Calculated properties

[r2SCAN meta-GGA] As2 Cl1 O10 Y5 in No. 12: E_above_hull = 0.0 meV atom⁻¹, cohesion energy = 6.26 eV per atom, D_calc = 5.05 g/cm3
[r2SCAN with HSE06's shift] amorphous Ge20As13Te67 (remark: a learned potential made the glass): index of refraction at 1550 nm = 4.240
[r2SCAN meta-GGA] Ag1 Ni1 Sc2 in No. 123: ρ (I ∥ a) at 300 K = 21 micro-ohm cm, ρc(300 K) = 21 micro-ohm cm
[r2SCAN+rVV10] Bi1 Hg1 Sb1 in No. 107: mean atoms-in-molecules (AIM) basin volume for Hg = 29.0 Å³, mean atoms-in-molecules (AIM) basin volume for Bi = 31.6 Å³, mean atoms-in-molecules (AIM) basin volume for Sb = 30.1 Å³
[r2SCAN meta-GGA] Ba4Al6O13 in I-43m: modulus of elasticity in shear = 32 GPa, modulus of elasticity in tension = 85 GPa
[r2SCAN meta-GGA] Cr1 P4(110) in No. 15, terminated by half a plane of P, with P beneath: surface energy σ = 1.0 J/m^2
[r2SCAN meta-GGA] Hf5 Mn1 Zn4 in No. 123: computed E_gap = 0.0 eV
[r2SCAN meta-GGA] La1 Mg1 Pd1 Sn2 in No. 119: principal component of the electric field gradient at the tin site = 11.7 ×10²¹ V/m², ηQ(Sn) = 0.62
[DFT (PBEsol)] Ba2 Nb1 O6 Tl1 in No. 12: mean atomic volume = 15 A^3/atom
[DFT (PBEsol)] AgBr3 in R-3m: mean atomic volume = 30 A^3/atom
[rev-vdW-DF2] Ba2 Ca1 Cu2 Si2 in No. 166: sliding barrier ΔE_slide = 0.40 meV/Å², interlayer sliding barrier (at the harder gap if there are two) = 0.40 meV/Å²
[r2SCAN+rVV10] Co1 I12 Tb7 in No. 148: Pugh ratio (K/G) = 1.50, longitudinal speed of sound = 2.59 km/s, transverse speed of sound = 1.54 km/s, Debye-averaged speed of sound = 1.70 km/s, Debye characteristic temperature = 153 K, κph,min = 0.29 W/m-K
[r2SCAN+rVV10] As2 Ir2 Sr1 in No. 139: modulus of elasticity in shear = 33 GPa, modulus of elasticity in tension = 88 GPa
[r2SCAN meta-GGA] Pb2HgUO8 in Pmmm, (110) surface: surface energy σ = 0.7 J/m^2
[r2SCAN meta-GGA] Ba1 Li1 S3 Y1 in No. 63: me* = 0.51 m0
[r2SCAN+U] Fe1 In1 O6 W1 in No. 149: net spin moment = 0.0 μ_B/atom
[r2SCAN meta-GGA] Cu1 O1 in No. 87, T = 600 K: phonon frequency below which 50% of the heat is carried = 66 cm^-1, phonon frequency below which 90% of the heat is carried = 196 cm^-1
[r2SCAN with HSE06 band edges] Au1 Ba1 F1 S1 in No. 67, Ba-on-Au antisite (Ba_Au), under the most favorable growth conditions for the defect (remark: further charges may be stable): E_form at the VBM (q = -1) = 6.19 eV
[r2SCAN+rVV10] P6/mmm TiB2(10-11) on I-42d CdSnP2(110) (remark: this method failed a lab check: work of separation): interface separation energy = 1.97 J/m^2
[r2SCAN meta-GGA] PdTi2Se4 in C2/m: bulk modulus = 74 GPa
[rMS-RPBEl] Al2SSe2 in Imm2, (010) surface, 11.3 Å film (remark: doubtful: it includes the strain energy of another functional's geometry): surface energy σ = 0.4 J/m^2
[r2SCAN meta-GGA] Cu2 Si1 Y2 in No. 15: mean atoms-in-molecules (AIM) basin volume for Y = 16.3 Å³, mean atoms-in-molecules (AIM) basin volume for Cu = 19.1 Å³, mean atoms-in-molecules (AIM) basin volume for Si = 23.5 Å³
[r2SCAN+rVV10 with HSE06 band edges] I-42d MgGeAs2(100) on F-43m GaAs(100), fit 2: band offset VBM(film) − VBM(substrate) = -0.339 eV, band offset CBM(film) − CBM(substrate) = -0.131 eV
[r2SCAN meta-GGA] ZrRh2Ag in P4/mmm: CIELAB lightness = 81, a* = -1, CIELAB b* = -4, colour coordinate C* (CIELAB) = 4
[r2SCAN + spin-orbit coupling] ordered Sc0.25Ga0.75N in No. 8, valence-band holes: S at carrier concentration 1e+18 cm⁻³ and T = 300 K = 662 uV/K, S at carrier concentration 1e+19 cm⁻³ and T = 300 K = 465 uV/K, S at carrier concentration 1e+20 cm⁻³ and T = 300 K = 272 uV/K, S at carrier concentration 1e+21 cm⁻³ and T = 300 K = 114 uV/K
[r2SCAN + spin-orbit coupling] Ca1 O6 Si1 Te1 in No. 149, valence-band holes (remark: The holes are so heavy that they may hop rather than move in bands, which the calculation assumes): S at carrier concentration 1e+18 cm⁻³ and T = 900 K = 913 uV/K, S at carrier concentration 1e+19 cm⁻³ and T = 900 K = 714 uV/K, S at carrier concentration 1e+20 cm⁻³ and T = 900 K = 516 uV/K, S at carrier concentration 1e+21 cm⁻³ and T = 900 K = 318 uV/K
[r2SCAN meta-GGA] Ca1 F1 N1 in No. 12: bulk modulus = 79 GPa
[r2SCAN meta-GGA] C2 Ho2 Re1 in No. 62 (remark: 4f levels left out): computed band-gap energy (incl. SOC) = 0.00 eV
[r2SCAN+U] Fe6O7F5 in Pm: modulus of elasticity in shear = 63.5 GPa, modulus of elasticity in tension = 165 GPa, lateral contraction ratio ν = 0.30, D_calc = 4.59 g/cm3, bulk modulus = 124 GPa, elastic anisotropy index Aᵁ = 1.8
[r2SCAN+rVV10 with HSE06 band edges] cubic K2SiF6(110) deposited on cubic CdF2(110), fit 2: band offset VBM(film) − VBM(substrate) = -0.873 eV, band offset CBM(film) − CBM(substrate) = 4.10 eV
[PET-OMat-S (machine-learned potential)] Hg3 Mg3 Se7 Zn1 in No. 146: modulus of rigidity (Hill average) = 16.52 GPa, VRH Young's modulus = 44.12 GPa, single-crystal elastic constant C11 = 71.51 GPa, single-crystal elastic constant C12 = 33.55 GPa, single-crystal elastic constant C13 = 28.87 GPa, single-crystal elastic constant C33 = 76.26 GPa
[r2SCAN+rVV10] monoclinic Lu2SiO5(20-1) deposited on monoclinic Y2SiO5(20-1): interface separation energy = 2.72 J/m^2, d_min (film–substrate) = 2.13 Å, interface dipole = 0.0869 eV